AsCa5N5 (No. 57) by r2SCAN + SOC -> spin splitting ΔE_VB 0.00 meV, spin-splitting parameter α of the valence band 0.00 eV Å, conduction-band spin splitting 0.00 meV, spin-splitting parameter α of the conduction band 0.00 eV Å
Br6InSrY (No. 163) by r2SCAN + SOC -> spin splitting ΔE_VB 0.00 meV, spin-splitting parameter α of the valence band 0.00 eV Å, conduction-band spin splitting 0.00 meV, spin-splitting parameter α of the conduction band 0.00 eV Å
Ca2SnGeSe4 (P2/m) by r2SCAN + SOC -> spin splitting ΔE_VB 0.00 meV, spin-splitting parameter α of the valence band 0.00 eV Å, conduction-band spin splitting 0.00 meV, spin-splitting parameter α of the conduction band 0.00 eV Å
C11H11IN4O (No. 2) by r2SCAN + SOC -> spin splitting ΔE_VB 0.00 meV, spin-splitting parameter α of the valence band 0.00 eV Å, conduction-band spin splitting 0.00 meV, spin-splitting parameter α of the conduction band 0.00 eV Å